Crystal & Symmetry & System & Functional & Remark & Result \\
\hline
ScCu4In & F-43m & - & r2SCAN & without LO-TO splitting & highest phonon wavenumber at q = 0 (without LO–TO splitting) 305 1/cm \\
FeCuBr3Cl & P1, No. 1 & - & r²SCAN+U+rVV10 & - & calculated smallest direct gap 1.12 eV \\
barium hexatitanate & P-1, No. 2 & - & r2SCAN & - & Fröhlich α (holes) 3.80; hole polaron binding energy 338 meV; mean energy of the longitudinal polar phonons 84 meV \\
Ga2Mg2Se3S2 & P-3m1, No. 164 & - & r²SCAN+rVV10 & - & Ga–S nearest-neighbor distance 2.19 Å; Ga–Se nearest-neighbor distance 2.47 Å; Mg–S nearest-neighbor distance 2.55 Å; Mg–Se nearest-neighbor distance 2.73 Å \\
In5PAs4 & I-4m2 & -1.2% biaxial strain in the (001) plane & r2SCAN & - & frequency of the lowest Γ-point optical mode (negative values denote imaginary frequencies) 44.46 1/cm \\
AlMo4V5 & P4/mmm, No. 123 & - & r2SCAN & - & bare plasma frequency ωpl 3.83 eV; vF,rms 4.10 ×10⁵ m/s; ρ·λ 15.1 ×10⁻¹⁶ Ω m²; minimum plasma frequency 1.99 eV; largest principal value of ωp 4.48 eV; resistivity × MFP along the best axis 11.3 ×10⁻¹⁶ Ω m² \\
LaTe/3C-SiC(110) Schottky contact & - & - & r²SCAN with HSE06 band edges & this method failed its lab check & n-type SBH 0.80 eV; p-type SBH 1.42 eV \\
GaFeIr2 & P4/mmm, No. 123 & Ir-193 Mossbauer data & r2SCAN & - & Ir isomer shift relative to Ir metal -0.69 mm/s \\
AuKSe2O8 & P-1, No. 2 & - & PBEsol & - & n at 193 nm 2.089; k at 193 nm 0.342; polarization-averaged long-wavelength refractive index 1.747 \\
Hg2CuBS4 & I-4, No. 82 & - & r²SCAN with HSE06 band edges & - & p-type pinning energy E_pin(p) − E_VBM 0.11 eV; n-type doping limit below the CBM 0.43 eV \\
Si3As4 & P-43m & - & HSE06 + spin-orbit coupling & - & number density of carriers of each sign without doping at 600 K 1.6e+16 per cm³; number density of carriers of each sign without doping at 900 K 6.1e+17 per cm³ \\
AlPSe & C2/m, No. 12 & - & r²SCAN+rVV10 shifted to the HSE06 gap & - & calculated absorption onset relative to the band gap 0.67 eV; direct absorption edge (α = 10 μm⁻¹) 3.85 eV; α at 589 nm (direct transitions only) 1.2 per μm; ideal solar cell efficiency for a 0.5 μm thick absorber with direct absorption only 16.7 % \\